BaZr(BO3)2 (R-3)
functional: r2SCAN, harmonic
ratio of the frequencies just above and just below the lowest phonon gap in r2SCAN (1 for a gapless spectrum): 1.09
r2SCAN zero-point vibrational energy: 92.2 meV atom⁻¹
DFT (r2SCAN) vibrational entropy at T = 298 K: 192 J/(mol K)

Zr2(CN2)N2 (P-3m1)
functional: r2SCAN, harmonic
ratio of the frequencies just above and just below the lowest phonon gap in r2SCAN (1 for a gapless spectrum): 1.16
r2SCAN zero-point vibrational energy: 93.5 meV atom⁻¹
DFT (r2SCAN) vibrational entropy at T = 298 K: 116.2 J/(mol K)

beta-Si3N4 (P63/m)
functional: r2SCAN, harmonic
ratio of the frequencies just above and just below the lowest phonon gap in r2SCAN (1 for a gapless spectrum): 1.16
r2SCAN zero-point vibrational energy: 116.3 meV atom⁻¹
DFT (r2SCAN) vibrational entropy at T = 298 K: 60.2 J/(mol K)
measured: Si3N4 (phase not stated): standard entropy 64.2 J/(mol K) (298.15 K)

AgInGa₂As₂S₂ (#26)
functional: r2SCAN, harmonic
ratio of the frequencies just above and just below the lowest phonon gap in r2SCAN (1 for a gapless spectrum): 1.06
r2SCAN zero-point vibrational energy: 32.7 meV atom⁻¹
DFT (r2SCAN) vibrational entropy at T = 298 K: 280.8 J/(mol K)

MgZn3Se4 (I-42m), element: Mg
functional: r2SCAN+rVV10, harmonic
ratio of the frequencies just above and just below the lowest phonon gap in r2SCAN (1 for a gapless spectrum): 1.21
r2SCAN zero-point vibrational energy: 30.7 meV atom⁻¹
DFT (r2SCAN) vibrational entropy at T = 298 K: 280.0 J/(mol K)
Mg phonon band center from r2SCAN: 260 cm^-1
force constant averaged over Mg atoms (DFT, r2SCAN with dispersion): 107 N/m
square root of the one-axis MSD of magnesium atoms at 0 K calculated with the r²SCAN functional: 0.0593 Å

TaGaAs (#129)
functional: r2SCAN, harmonic
ratio of the frequencies just above and just below the lowest phonon gap in r2SCAN (1 for a gapless spectrum): 1
r2SCAN zero-point vibrational energy: 31.1 meV atom⁻¹
DFT (r2SCAN) vibrational entropy at T = 298 K: 97.5 J/(mol K)

VS₂ (#194)
functional: r2SCAN+rVV10, harmonic
remark: relaxed again to a volume 9% larger than its try's
ratio of the frequencies just above and just below the lowest phonon gap in r2SCAN (1 for a gapless spectrum): 1
r2SCAN zero-point vibrational energy: 51.1 meV atom⁻¹
DFT (r2SCAN) vibrational entropy at T = 298 K: 66.0 J/(mol K)

Y₈Al₇SbO₂₄ (#2)
functional: r2SCAN, harmonic
ratio of the frequencies just above and just below the lowest phonon gap in r2SCAN (1 for a gapless spectrum): 1
r2SCAN zero-point vibrational energy: 69.1 meV atom⁻¹
DFT (r2SCAN) vibrational entropy at T = 298 K: 704 J/(mol K)